{"formula": "orthorhombic CsKS2", "sg": "#44", "xc": "GGA-PBEsol", "G_Hill [GPa]": 4.21, "aggregate Young's modulus Y (VRH) [GPa]": 11.49, "Poisson's ratio (Voigt–Reuss–Hill average)": 0.366, "isotropic aggregate VP [km/s]": 2.740, "polycrystalline transverse sound velocity [km/s]": 1.261, "θD from the mean sound velocity [K]": 126.9}
{"formula": "rhombohedral CsTl2InCl6", "sg": "#146", "case": "on the lattice of CsK2InCl6", "xc": "PET-OMat-S (machine-learned potential)", "lowest optical phonon frequency at Γ (imaginary shown as negative) [cm^-1]": 26.86}
{"formula": "C16H14N4O6", "sg": "P21/c", "case": "O vacancy, site 4e at 0.01 0.25 0.17, in equilibrium with the phases into which the crystal would decompose", "xc": "r2SCAN+rVV10 with HSE06 band edges", "formation energy at the VBM for charge state 0 [eV]": 0.79}
{"formula": "orthorhombic In2SnI2Cl2", "sg": "#71", "xc": "r2SCAN+rVV10", "splitting of the top two valence bands [eV]": 1.02}
{"formula": "tetragonal Sr2Ir4Ga3Ge", "sg": "#115", "xc": "r²SCAN", "zz component of the Sr electric-field-gradient tensor in its principal axis system [×10²¹ V/m²]": -0.40, "EFG asymmetry parameter η at the Sr site": 0.28, "magnitude of the Sr quadrupole coupling constant [MHz]": 2.91, "highest NQR transition frequency for Sr [MHz]": 0.482, "zz component of the Ge electric-field-gradient tensor in its principal axis system [×10²¹ V/m²]": -3.08, "EFG asymmetry parameter η at the Ge site": 0.00}
{"formula": "tetragonal Ta2GaSb3", "sg": "#115", "case": "(111) face", "xc": "r²SCAN", "surface energy [J m-2]": 1.1}
{"formula": "orthorhombic MgRhSn2", "sg": "#63", "xc": "r²SCAN", "heat of formation [eV/atom]": -0.4}
{"formula": "monoclinic Ge2Ta2O8(SO4)", "sg": "#9", "xc": "r²SCAN", "E above hull [meV per atom]": 5, "cohesive energy [eV/atom]": 5.77, "ρ [g/cm³]": 4.60, "E_form (SOC) [eV/atom]": -2.195}
{"formula": "C18H13Br", "sg": "P-1", "xc": "r2SCAN+rVV10", "incompressibility [GPa]": 11}
{"formula": "hexagonal SmPdTl", "sg": "#189", "xc": "r²SCAN", "reflectance at 450 nm [%]": 47, "reflectance at 550 nm [%]": 52, "reflectance at 633 nm [%]": 54, "reflectance at 650 nm [%]": 53}
{"formula": "triclinic C6H15ClN2S", "sg": "#2", "xc": "r2SCAN+rVV10", "zz component of the S electric-field-gradient tensor in its principal axis system [×10²¹ V/m²]": -18.4, "EFG asymmetry parameter η at the S site": 0.98, "magnitude of the S quadrupole coupling constant [MHz]": 30.9, "highest NQR transition frequency for S [MHz]": 17.8, "zz component of the Cl electric-field-gradient tensor in its principal axis system [×10²¹ V/m²]": 2.58, "EFG asymmetry parameter η at the Cl site": 0.86}
{"formula": "BSe2", "sg": "P21/c", "xc": "r2SCAN+rVV10", "me* along b [m0]": 0.95, "electron effective mass along the a axis [m0]": 4.5, "electron effective mass perpendicular to the ab plane [m0]": 39}